First-principles data

Ca4SiI4 [P-43m] by DFT (LDA) → unit-cell volume (9 atoms) 357.7 Å³, volume per atom 39.74 Å³
SrNiSi3 [I4mm] by DFT-r2SCAN → unit-cell volume 170.3 Å³, number of formula units Z 2
BiZr2NaTe2 [R-3m] by DFT-PBEsol → unit-cell volume (hexagonal axes, 18 atoms) 489.6 Å³
CaBSnN [P4/nmm] by optB88-vdW → unit-cell volume (8 atoms) 147.0 Å³, volume per atom 18.38 Å³